## Zn6Ag3Pd (P2_1/m)
DFT (r2SCAN) results
states at the Fermi level per eV per atom of its element (Pd 4d): 0.16
states at the Fermi level per eV per atom of its element (Ag 4d): 0.035
states at the Fermi level per eV per atom of its element (Zn 3d): 0.005

## murdochite-type MnNi6O8(100) surface (Fm-3m)
r2SCAN+U results
adsorption energy of H on an anion: -1.02 eV

## Sn3In4Ca2 (C2/m)
DFT (r2SCAN) results
permittivity at 633 nm (ε1): -22
permittivity at 633 nm (ε2): 24

## Sn3Zn3Cu6S8Se4 (Cm)
DFT (PBEsol) results
calculated gap between filled and empty levels: 0.000 eV